Simulation summary

compound, symmetry, method, result
PdInBi, Cmcm, r²SCAN+rVV10, density of states at the Fermi level with spin-orbit coupling 0.39 per eV per atom
B7 La2 Re3, No. 54, r2SCAN, density of states at the Fermi level with spin-orbit coupling 0.24 per eV per atom
ZnInSn, P-1, r2SCAN, density of states at the Fermi level with spin-orbit coupling 0.36 per eV per atom
CaAgAuSi2, I-4m2, r2SCAN, density of states at the Fermi level with spin-orbit coupling 0.26 per eV per atom
Ca1 Hf2 Rh3, No. 123, r2SCAN, density of states at the Fermi level with spin-orbit coupling 0.52 per eV per atom; E_coh with spin-orbit coupling 5.83 eV/atom
Mg1 Pd4 Sn1 Zn2, No. 123, r2SCAN, density of states at the Fermi level with spin-orbit coupling 0.34 per eV per atom
Cu1 S3 Sb1 Tl1, No. 63, r2SCAN, density of states at the Fermi level with spin-orbit coupling 0.51 per eV per atom
Be13 Th1, No. 226, r2SCAN, density of states at the Fermi level with spin-orbit coupling 0.17 per eV per atom
ScHfRh4Si2, Amm2, r2SCAN, density of states at the Fermi level with spin-orbit coupling 0.39 per eV per atom; E_coh with spin-orbit coupling 6.07 eV/atom
Al3 Pt2 Y3, No. 62, r2SCAN, density of states at the Fermi level with spin-orbit coupling 0.73 per eV per atom; E_coh with spin-orbit coupling 5.15 eV/atom
RhTe2, C2/m, r2SCAN, density of states at the Fermi level with spin-orbit coupling 0.21 per eV per atom
Li1 Pu4 Tl5, No. 123, r2SCAN, density of states at the Fermi level with spin-orbit coupling 0.92 per eV per atom
Ni1 Si1 Ta4, No. 97, r2SCAN, density of states at the Fermi level with spin-orbit coupling 0.48 per eV per atom; E_coh with spin-orbit coupling 7.05 eV/atom
La4CoSn2, I4/mmm, r2SCAN, density of states at the Fermi level with spin-orbit coupling 0.48 per eV per atom
Fr1 Sb1 Te3 Zn1, No. 63, r²SCAN+rVV10, density of states at the Fermi level with spin-orbit coupling 0.03 per eV per atom
Ac1 O1 P1 Re1, No. 129, r2SCAN, density of states at the Fermi level with spin-orbit coupling 0.35 per eV per atom
Ba1 Fe1 Ir1 P2, No. 119, r2SCAN, density of states at the Fermi level with spin-orbit coupling 0.69 per eV per atom
Ni6 Pt1 Sb1, No. 187, r2SCAN, density of states at the Fermi level with spin-orbit coupling 1.38 per eV per atom
Ir2 Y1 Zn3, No. 191, r2SCAN, density of states at the Fermi level with spin-orbit coupling 0.33 per eV per atom; E_coh with spin-orbit coupling 4.11 eV/atom
Au1 Pt6 Zn5, No. 71, r2SCAN, density of states at the Fermi level with spin-orbit coupling 0.25 per eV per atom
GaTaSe2, P-6m2, r2SCAN, density of states at the Fermi level with spin-orbit coupling 0.39 per eV per atom
Bi1 Sc6 Se4, No. 63, r2SCAN, density of states at the Fermi level with spin-orbit coupling 0.71 per eV per atom
Ag1 Au3 Ga1 In1, No. 11, r2SCAN, density of states at the Fermi level with spin-orbit coupling 0.26 per eV per atom
Zr5RuSb2, I4/mcm, r2SCAN, density of states at the Fermi level with spin-orbit coupling 0.96 per eV per atom
Ce1 K2 Pa1 S4, No. 10, r²SCAN+rVV10, density of states at the Fermi level with spin-orbit coupling 0.50 per eV per atom
Ba1 Sb1 Se3, No. 14, r²SCAN+rVV10, density of states at the Fermi level with spin-orbit coupling 0.06 per eV per atom
Ir1 Sb1 Sr1, No. 62, r2SCAN, density of states at the Fermi level with spin-orbit coupling 0.54 per eV per atom
S2 Se2 Te2 W3, No. 156, r²SCAN+rVV10, density of states at the Fermi level with spin-orbit coupling 0.04 per eV per atom
In3 Ir1 K1, No. 221, r2SCAN, density of states at the Fermi level with spin-orbit coupling 0.50 per eV per atom
Ag1 Cl12 Cs4 Sb2, No. 166, r²SCAN+rVV10, density of states at the Fermi level with spin-orbit coupling 0.24 per eV per atom
L21 Au2MnAl, -, r2SCAN, density of states at the Fermi level with spin-orbit coupling 0.34 per eV per atom
InGe2Te3, Immm, r²SCAN+rVV10, density of states at the Fermi level with spin-orbit coupling 0.35 per eV per atom